Calculated properties

Formula & Functional & Remark & Result \\
\hline
orthorhombic SrHfO$_{3}$(001) on top of tetragonal CuInSe$_{2}$(110) & r2SCAN+rVV10 with HSE06 band edges & - & valence offset (film less substrate) -2.68 eV; conduction offset (film less substrate) 2.32 eV \\
cubic CuBr(100) on top of orthorhombic Sr$_{3}$Sn$_{2}$O$_{7}$(100) & r2SCAN+rVV10 with HSE06 band edges & - & valence offset (film less substrate) 2.05 eV; conduction offset (film less substrate) 0.107 eV \\
cubic LaAlO$_{3}$(110) on top of zircon-type HfSiO$_{4}$(101) & r2SCAN+rVV10 with HSE06 band edges & - & valence offset (film less substrate) 0.59 eV; conduction offset (film less substrate) -1.83 eV \\
antifluorite Li$_{2}$O(111) on top of orthorhombic PbO(100) & r2SCAN+rVV10 with HSE06 band edges & - & valence offset (film less substrate) 0.38 eV; conduction offset (film less substrate) 4.15 eV \\
rhombohedral YI$_{3}$(0001) on top of stannite Ag$_{2}$ZnSnS$_{4}$(001) & r2SCAN+rVV10 with HSE06 band edges & - & valence offset (film less substrate) -1.64 eV; conduction offset (film less substrate) 0.414 eV \\
TiO$_{2}$(101) (I4$_{1}$/amd) on top of monoclinic Nb$_{2}$O$_{5}$(100) & r2SCAN+rVV10 with HSE06 band edges & - & valence offset (film less substrate) 0.196 eV; conduction offset (film less substrate) -0.319 eV \\
tetragonal ZnGeAs$_{2}$(100) on top of tetragonal ZnGeP$_{2}$(100), fit 3 & HSE06 & not checked against measurements & valence offset (film less substrate) 0.45 eV; conduction offset (film less substrate) -0.37 eV \\
TiO$_{2}$(100) (P4$_{2}$/mnm) on top of L-Mg$_{2}$NF(001) & r2SCAN+rVV10 with HSE06 band edges & - & valence offset (film less substrate) -1.63 eV; conduction offset (film less substrate) -1.92 eV \\
tetragonal CsN$_{3}$(112) on top of monoclinic ScTaO$_{4}$(110) & r2SCAN+rVV10 with HSE06 band edges & - & valence offset (film less substrate) 0.685 eV; conduction offset (film less substrate) 0.296 eV \\
cuprite Cu$_{2}$O(111) on top of hexagonal LiO(0001) & r2SCAN+rVV10 with HSE06 band edges & - & valence offset (film less substrate) 0.33 eV; conduction offset (film less substrate) -2.08 eV \\
tetragonal ZnSnAs$_{2}$(100) on top of cubic GaSb(100), fit 2 & r2SCAN+rVV10 with HSE06 band edges & not checked against measurements & valence offset (film less substrate) -0.33 eV; conduction offset (film less substrate) -0.30 eV \\
antifluorite Na$_{2}$O(110) on top of orthorhombic LaOS(201) & r2SCAN+rVV10 with HSE06 band edges & - & valence offset (film less substrate) -0.58 eV; conduction offset (film less substrate) 0.50 eV \\
R-3c GaBO3(10-11) on P42/mnm SnO2(100) & r2SCAN+rVV10 with HSE06 band edges & - & valence offset (film less substrate) -0.258 eV; conduction offset (film less substrate) 3.20 eV \\
cubic AlAs(110) on top of monoclinic Cu$_{2}$SiSe$_{3}$(010), fit 2 & r2SCAN+rVV10 with HSE06 band edges & - & valence offset (film less substrate) -0.337 eV; conduction offset (film less substrate) 0.230 eV \\
hexagonal CdS(11$\bar{2}$0) on top of tetragonal Ba$_{4}$Sb$_{2}$O(101) & r2SCAN+rVV10 with HSE06 band edges & - & valence offset (film less substrate) -2.34 eV; conduction offset (film less substrate) -1.10 eV \\
orthorhombic Sr$_{2}$Ta$_{2}$O$_{7}$(010) on top of cubic Si(100), fit 4 & r2SCAN+rVV10 with HSE06 band edges & - & valence offset (film less substrate) -3.32 eV; conduction offset (film less substrate) -0.0738 eV \\
TiO$_{2}$(110) (P4$_{2}$/mnm) on top of tetragonal TlInTe$_{2}$(211) & r2SCAN+rVV10 with HSE06 band edges & - & valence offset (film less substrate) -2.97 eV; conduction offset (film less substrate) -0.51 eV \\
perovskite GdGaO$_{3}$(110) on top of hexagonal GaN(10$\bar{1}$0) & r2SCAN+rVV10 with HSE06 band edges & 4f levels left out & valence offset (film less substrate) -1.78 eV; conduction offset (film less substrate) 0.841 eV \\
trigonal GeO$_{2}$(10$\bar{1}$1) on top of eulytite-type Bi$_{4}$Ge$_{3}$O$_{12}$(100) & r2SCAN+rVV10 with HSE06 band edges & - & valence offset (film less substrate) -2.94 eV; conduction offset (film less substrate) -2.09 eV \\
orthorhombic CsPbBr$_{3}$(010) on top of monoclinic Ba$_{2}$ZnO$_{3}$(001) & r2SCAN+rVV10 with HSE06 band edges & - & valence offset (film less substrate) 1.69 eV; conduction offset (film less substrate) -1.11 eV \\
F-43m NbRuSb(100) on P4mm BaTiO3(100) & r2SCAN+rVV10 with HSE06 band edges & - & valence offset (film less substrate) 2.71 eV; conduction offset (film less substrate) 0.42 eV \\
cubic SrF$_{2}$(111) on top of rhombohedral BaSiF$_{6}$(11$\bar{2}$0) & r2SCAN+rVV10 with HSE06 band edges & - & valence offset (film less substrate) 0.779 eV; conduction offset (film less substrate) -0.466 eV \\
tetragonal CdSnP$_{2}$(100) on top of cubic GaAs(100), fit 2 & r2SCAN+rVV10 & not checked against measurements & valence offset (film less substrate) -0.29 eV; conduction offset (film less substrate) -0.38 eV \\
A-type Nd$_{2}$O$_{3}$(0001) on top of monoclinic Ag$_{2}$SiS$_{3}$(10$\bar{1}$) & r2SCAN+rVV10 with HSE06 band edges & 4f levels left out & valence offset (film less substrate) 0.00 eV; conduction offset (film less substrate) 2.76 eV \\
Fd-3m MgSc2S4(110) on F-43m AlSb(110) & r2SCAN+rVV10 with HSE06 band edges & - & valence offset (film less substrate) -2.16 eV; conduction offset (film less substrate) -1.11 eV \\
chalcopyrite AgGaTe$_{2}$(101) on top of orthorhombic CaSO$_{4}$(001), fit 2 & r2SCAN+rVV10 with HSE06 band edges & - & valence offset (film less substrate) 3.50 eV; conduction offset (film less substrate) -3.66 eV \\
orthorhombic K$_{2}$Se$_{3}$(010) on top of tetragonal XeIF$_{7}$(001) & r2SCAN+rVV10 with HSE06 band edges & - & valence offset (film less substrate) 1.46 eV; conduction offset (film less substrate) -1.75 eV \\
I-42d AgInS2(110) on Pm-3m TlBr(110) & r2SCAN+rVV10 with HSE06 band edges & - & valence offset (film less substrate) 0.46 eV \\
cubic MgAl$_{2}$O$_{4}$(110) on top of spinel Co$_{3}$O$_{4}$(110) & r2SCAN+rVV10 with HSE06 band edges & - & valence offset (film less substrate) -1.82 eV; conduction offset (film less substrate) 2.25 eV \\
cubic BaO(100) on top of rhombohedral NaYS$_{2}$(10$\bar{1}$4) & r2SCAN+rVV10 with HSE06 band edges & - & valence offset (film less substrate) -1.25 eV; conduction offset (film less substrate) -1.20 eV \\
P43212 ZnP2(001) on P3221 SiO2(01-11) & r2SCAN+rVV10 with HSE06 band edges & - & valence offset (film less substrate) 3.29 eV; conduction offset (film less substrate) -2.45 eV \\
monoclinic MgV$_{2}$O$_{6}$(001) on top of tetragonal SnO$_{2}$(100) & r2SCAN+rVV10 with HSE06 band edges & - & valence offset (film less substrate) 0.313 eV; conduction offset (film less substrate) 1.44 eV \\